At the HSE06 level, wolframite-type ScTaO<sub>4</sub> (P2/c) (elements: metals) shows a formation energy E<sub>f</sub> of the most favorable swap defect between two different elements of 1.01 eV. At the LDA level, NbRuSi2 (Pnma) (elements: metals) shows a formation energy E<sub>f</sub> of the most favorable swap defect between two different elements of 2.48 eV. At the r2SCAN+rVV10 level, Ge<sub>4</sub>Te<sub>3</sub>Se<sub>4</sub> (P-1) (elements: metals) shows a formation energy E<sub>f</sub> of the most favorable swap defect between two different elements of 1.72 eV. According to r2SCAN+rVV10, ordered Cd<sub>0.8</sub>Zn<sub>0.2</sub>Te (I-4) (elements: metals) has a formation energy E<sub>f</sub> of the most favorable swap defect between two different elements of 0.05 eV. According to HSE06, CuMg<sub>2</sub>GaS<sub>4</sub> (I-42m) has a formation energy E<sub>f</sub> of the most favorable swap defect between two different elements of 0.32 eV. According to r2SCAN, Cu<sub>4</sub>ZrTe<sub>4</sub> (I-42m) (remark: another defect is cheaper) has a formation energy E<sub>f</sub> of the most favorable swap defect between two different elements of 2.27 eV. At the r2SCAN level, Th<sub>2</sub>MgGe<sub>2</sub> (P4/mbm) shows a formation energy E<sub>f</sub> of the most favorable swap defect between two different elements of 1.21 eV. At the r2SCAN level, La<sub>3</sub>Si<sub>2</sub> (R-3) (elements: metals) (remark: another defect is cheaper) shows a formation energy E<sub>f</sub> of the most favorable swap defect between two different elements of 2.50 eV.